formula; space group; system; functional; remark; volume [Å³ per atom]
hexagonal IrFeAs; P-62m, no. 189; -; SevenNet-0 (machine-learned potential); -; 14.7
monoclinic Al2Ga2BP5; Cm, no. 8; -; DFT-PBEsol; -; 18.3
orthorhombic CsNaY3O2F9; Ama2, no. 40; -; r2SCAN+rVV10; -; 15.6
hexagonal RhFe3Nb2; P63/mmc, no. 194; -; DFT-r2SCAN; -; 14.2
cubic IrRhTiSc; F-43m, no. 216; -; DFT-r2SCAN; -; 15.7
AgHg2GaSe4; I-42m; -; DFT-r2SCAN; -; 27.2
tetragonal NbGaSr2O6; I4/m, no. 87; -; MS1; -; 12.4
trigonal In3AgLa2; P3m1, no. 156; pressure: 3 GPa; DFT-PBEsol; -; 25.4
rhombohedral BiOsBa2O6; R-3, no. 148; pressure: 6 GPa; HISS; not the ground state; 14.6
Ni1.5Cu1.5Pt; Pm-3m; random alloy; DFT-r2SCAN; -; 12.2
monoclinic HgGeP2O8; C2/m, no. 12; -; DFT-HSE06; -; 12.9
MgHgZn3S5; R3m; -; DFT-r2SCAN; -; 21.4
tetragonal SnAu2Tm2; P42/mnm, no. 136; -; DFT-r2SCAN; -; 22.2
ZrNb2WSe8; Pmm2; -; rVV10; -; 23.3
Sr2TiSnO6; C2/m; -; DFT-r2SCAN; -; 12.6
monoclinic RuPrBa2O6; C2/m, no. 12; -; DFT-r2SCAN; -; 15.6